Ba5Si2N6 (space group P212121), K on Ba's site, site 4a at 0.17 0.74 0.23 by r2SCAN with HSE06 band edges (remark: further charges may be stable) -> zero-phonon line for electron capture in charge state 0 1.91 eV, relaxation energy for electron capture in charge state 0 0.50 eV, average phonon energy for electron capture in charge state 0 57 meV, lower limit of the Huang-Rhys parameter for electron capture at q = 0 8.7, classical activation energy for non-radiative electron capture by a centre of charge 0 1.01 eV, emission peak energy for radiative electron capture in charge state 0 1.42 eV